1. Zr4CN3 in P-3m1: r2SCAN+D3(BJ)-ATM unit cell volume (Z = 1) 97.92 Å³
2. La3Ni2O7 in Cmcm: r2SCAN meta-GGA unit cell volume (Z = 4) 602.4 Å³
3. OsSe2 (osmium diselenide) in Pa-3: HSE06+D3 unit cell volume (Z = 4) 202.9 Å³
4. USn in I41/amd: DFT (PBEsol) unit cell volume 188.9 Å³, number of formula units Z 4